GeTe2 (P21/c) was studied in r2SCAN meta-GGA, where its net magnetization equals 0.00 μ_B/atom.
Within r2SCAN+U, Rb$_2$NpPuO$_6$ (Fm$\bar{3}$m, cubic) is found to have a net magnetization of 0.00 μ_B/atom.